DFT results

Formula & Space group & Theory & Hole eff. mass (ab plane) [m_0] & Hole effective mass along [001] [m_0] \\
\hline
RhTe6Br3 & R-3c, rhombohedral & r2SCAN+rVV10 & 0.84 & 1.1 \\